First-principles data

Calculations on HfPd2In (space group Fm-3m, No. 225) with r2SCAN-L yield a DOS near E_F (about ±0.2 eV) of 0.589 states/eV per atom and an avg. Fermi velocity v_F of 4.600 10⁵ m/s.
Calculations on Ta3W13 (space group Amm2, No. 38) with r2SCAN meta-GGA yield an interband ε_2 at 0.5 eV of 35, an interband ε_2 at 0.75 eV of 25, an interband ε_2 at 1 eV of 29, an interband ε_2 at 1.25 eV of 31, an interband ε_2 at 1.5 eV of 30 and an interband ε_2 at 2 eV of 24.
With r2SCAN meta-GGA, we obtain for HfIrCu4 (space group F-43m, No. 216) an optical absorption per unit volume of a small spherical particle in water between 400 and 700 nm of 12 μm²/μm³ and an optical absorption per unit volume of a small spherical particle in water between 700 and 1350 nm of 5.4 μm²/μm³.
With r2SCAN meta-GGA, we obtain for Sr2CaAu4Zn3 (space group P-4m2, No. 115) an interband ε_2 at 0.5 eV of 103, an interband ε_2 at 0.75 eV of 57, an interband ε_2 at 1 eV of 33, an interband ε_2 at 1.25 eV of 29, an interband ε_2 at 1.5 eV of 20 and an interband ε_2 at 2 eV of 13.
With r2SCAN shifted to the HSE06 gap, we obtain for Na2ZnTiO4 (space group I-4) a direct optical absorption onset E_onset at 1 μm⁻¹ of 5.81 eV, a computed absorption threshold measured from the band-gap energy of 0.65 eV, a direct optical absorption onset E_onset at 10 μm⁻¹ of 6.25 eV, a direct contribution to the absorption coefficient at 589 nm of 0.00 per μm and a limiting efficiency of a 0.5-micrometre-thick solar cell based on the direct absorption spectrum of 0.0 %.
Calculations on a (101) slab of olivine FePO4 (space group Pnma, No. 62) (terminated by 2 O, with O beneath, from the bulk band edges) with r2SCAN+U yield a surface ionisation energy of 8.4 eV.
With r2SCAN meta-GGA, we obtain for InGaY4As6 (space group Cm, No. 8) a computed bandgap energy of 0.0 eV.
Calculations on BeZn3Se2Te2 (space group Pmm2, No. 25) with PET-OMat-S+D3(BJ) (machine-learned potential) yield a lowest optical-branch frequency at the BZ center (negative for an imaginary mode) of 44.91 1/cm.
Calculations on orthorhombic LuNiO3 with r2SCAN meta-GGA yield an E_f of -2.5 eV per atom.
With r2SCAN meta-GGA, we obtain for Ce2C2Cl (space group C2/c) a first-neighbor distance r(C–C) of 1.37 Å, a d_NN(Ce–C) of 2.32 Å and a d_NN(Ce–Cl) of 3.13 Å.
Calculations on a (110) slab of MgPtNiAl (space group F-43m, No. 216) (film 4.3 angstroms in thickness) with r2SCAN meta-GGA (remark: doubtful) yield a DOS near E_F (about ±0.2 eV) of 0.527 states/eV per atom.
With r2SCAN meta-GGA, we obtain for MgRh6Ga5 (space group Immm) an optical absorption per unit volume of a small spherical particle in water between 400 and 700 nm of 15 μm²/μm³ and an optical absorption per unit volume of a small spherical particle in water between 700 and 1350 nm of 6.3 μm²/μm³.